Calculated properties

r2SCAN predicts that ordered SrGa3.5Al0.5 in #115 has a L* (CIELAB colour) of 81, an a* coordinate in CIELAB color space of 1, a CIELAB b* of -3 and a metric chroma C*_ab of 4.
the study of a defect in HSE06 (with r2SCAN+rVV10's lattice and size correction) gives the point defect Mo_Te in rhenium ditelluride in #2 a donor level below the CBM (HSE06) of 0.75 eV, a defect acceptor ionization energy E_A − E_V calculated with HSE06 of 0.65 eV and an ionisation energy of the defect's deepest level with respect to the nearer band edge (HSE06) of 0.21 eV.
r2SCAN with HSE06 band edges predicts that the point defect S_As in Ga5As3S3 in #25 (site 1c at 0.5 0 0.26, in the growth that favours it most) has an energy of defect formation with the Fermi level at the gap centre of 0.52 eV.
r2SCAN predicts that magnesium germanium diarsenide in #122 has a thermal pressure slope ∂P_th/∂T along a at room temperature of 1.1 MPa/K, a compressive thermal stress along b per unit temperature rise in a fixed cell at room temperature of 1.1 MPa/K and a c-axis thermal pressure coefficient at room temperature of 0.83 MPa/K.
PET-OMAD-S (machine-learned potential) predicts that RbLiWO4 in #82 has a lowest zone-center optical phonon frequency (negative if imaginary) of 64.15 1/cm.
HSE06 predicts that the point defect Cd_Au in Au2(SeO3)2(SeO4) in #36 has a (0/-) defect level above the top of the valence band of 1.01 eV and a (0/-) defect level below the bottom of the conduction band of 1.66 eV.
r2SCAN+rVV10 predicts that (In2O3)0.538(ZnO)0.246(SiO2)0.215 glass (remark: a learned potential made the glass) has a mass per unit volume of 6.106 g cm⁻³, an E of 102.404 GPa, an avg. CN of cations of 5.225, an average bond length d_avg of 2.079 angstrom and a formation energy of -1.950 eV per atom.
r2SCAN+rVV10 with HSE06 band edges gives P63/mmc Al5C3N(0001) on P63mc ZnO(11-20), fit 3 a band offset VBM(Al5C3N) − VBM(ZnO) of 1.53 eV and a band offset CBM(Al5C3N) − CBM(ZnO) of 1.31 eV.
r2SCAN gives NiZnSn in F-43m a N_3d(E_F) of Ni in states/(eV·Ni atom) of 0.44, a N_3d(E_F) of Zn in states/(eV·Zn atom) of 0.013, a N_5s(E_F) of Sn in states/(eV·Sn atom) of 0.055 and a N_5p(E_F) of Sn in states/(eV·Sn atom) of 0.50.
r2SCAN predicts that the O 1s core level of In2WO4 in #164 (reference: IrO2, in space group 136) has a binding energy relative to the valence band maximum of 529.70 eV, a binding energy shift ΔE_B of -0.30 eV, a core-level shift in the initial-state approximation of -1.40 eV and a final-state screening contribution to the chemical shift of 1.10 eV.
r2SCAN gives SrPd2Al8 in #12 an interband ε_2 at 3 eV of 19 and an interband ε_2 at 5 eV of 5.3.
PBEsol predicts that Fe3Pt8 in #12 has a computed band-gap energy of 0.00 eV.
TASK predicts that Cu2CdSiSeTe3 in #8 has a computed direct gap E_g,dir of 1.185 eV.
mBJ gives a neutral Sn interstitial in SnZnO2 in Pm (32-atom cell) a computed max. energy gap near E_F of 0.960 eV and a computed energy gap between occupied and unoccupied states of 0.960 eV.
SevenNet-0 (machine-learned potential) predicts that Mo4Ir2PtAg in Pmm2 has a V/N of 15.5 Å^3/atom.
r2SCAN predicts that CaPtAs2 in #10 has a ρλ product along the least favorable axis of 90.0 ×10⁻¹⁶ Ω m².
r2SCAN+U predicts that delafossite palladium cobalt oxide (at 600 K) has a median mean free path Λ of thermal energy carriers of 59 nm, a thermal-conductivity-weighted median phonon group velocity of 3.8 km s⁻¹ and a median lifetime of the phonons responsible for heat conduction of 13 ps.
r2SCAN gives Ba3Sc2O5Se in #123 an ε_inf of 4.61, an ε_0 − ε_∞ of 18.6, a refraction index of 2.15, an optical birefringence of 0.018, a sub-bandgap reflectance of 0.133 and an electronic contribution to the polarizability of 26.1 Å³ per formula unit.
r2SCAN gives Hf3In in #139 a 5d orbital population per Hf atom (occupied states) of 3.0, a mean energy of the filled hafnium 5d states measured from the Fermi level of -1.53 eV, a 5s orbital population per In atom (occupied states) of 1.1, a mean energy of the filled indium 5s states measured from the Fermi level of -6.41 eV, a 5p orbital population per In atom (occupied states) of 2.5 and a mean energy of the filled indium 5p states measured from the Fermi level of -2.64 eV.
r2SCAN+U gives SrMnNpO5 in #2 a valence band edge splitting ΔE_v between spin channels of 1.52 eV and a fully spin-polarised energy range at the bottom of the conduction band of 0.56 eV.
r2SCAN gives Y3PtIn3Sn2 in #189 a bulk modulus K of 72 GPa.
r2SCAN+rVV10 gives Cs6AuH4 in #63 a computed band gap including spin-orbit coupling of 0.00 eV.
r2SCAN predicts that TiFeRuSi in #216 has an average longitudinal optical (LO) phonon energy of 50 meV.
r2SCAN gives Na2Cr2HfS6 in #12 an energy above the hull (EAH) of 0.0 meV atom⁻¹, a cohesive energy (E_coh) of 4.45 eV per atom, a crystal density of 3.93 g cm⁻³ and a SOC-corrected formation energy of -1.430 eV per atom.